Computed values

With DFT (r2SCAN), we obtain for HfZrGeTiO8 [I-4] a cell volume V (Z = 2) of 248.3 Å³.

With DFT (PBEsol), we obtain for wurtzite InSb [P63mc] a cell volume V (Z = 2) of 138.0 Å³.

Calculations on Mg2Ge3O8 [P63mc] with DFT (r2SCAN) yield a cell volume V (Z = 2) of 266.8 Å³ and a volume per atom of 10.26 Å³.

With optB88-vdW, we obtain for TiSnAs2Se2 [Imm2] a cell volume V (Z = 2) of 279.8 Å³.

Calculations on the scandium indium gallium nitride ScIn2Ga2N5 [Cm] with DFT (PBEsol) yield a cell volume V of 269.3 Å³ and a number of atoms in the cell of 20.

With HSEsol, we obtain for Zr3Fe4In [C2/m] a cell volume V of 237.9 Å³ and a number of atoms in the cell of 16.

With DFT (r2SCAN), we obtain for B2NSb [Cm] a cell volume V of 101.6 Å³ and a number of formula units Z of 2.

Calculations on In6P2As3Sb [Cm] with DFT (PBE) yield a cell volume V (24 atoms) of 709.2 Å³.

With DFT (r2SCAN), we obtain for Mg6Ga5Sn intermetallic [Cmmm] a cell volume V (24 atoms) of 463.2 Å³.

With DFT (PBEsol), we obtain for MgHf5N6 [C2/m] a cell volume V (24 atoms) of 269.3 Å³.

With r2SCAN+rVV10, we obtain for MgRhBi [Pnma] a cell volume V (Z = 4) of 249.5 Å³.

Calculations on YRu intermetallic [Pm-3m] with WC yield a cell volume V of 38.06 Å³ and a number of formula units Z of 1.

With DFT-LDA, we obtain for Na3BSe2S [Cc] a cell volume V (28 atoms) of 592.9 Å³.

With r2SCAN+SOC, we obtain for Pd2PtAl intermetallic [P4/mmm] a cell volume V (4 atoms) of 58.17 Å³ and a volume per atom of 14.54 Å³.

With HSE12s, we obtain for discandium carbide [R-3m] a cell volume V (hexagonal axes, Z = 3) of 158.3 Å³.

With MACE-MPA-0 (machine-learned potential), we obtain for CsCl-type LaHg [Pm-3m] a cell volume V of 60.25 Å³ and a number of formula units Z of 1.